Computed values

According to LDA, trigonal MgSi₂B₂ (space group P3̄m1) has a modulus of rigidity (G) of 96 GPa and a tensile modulus of 230 GPa.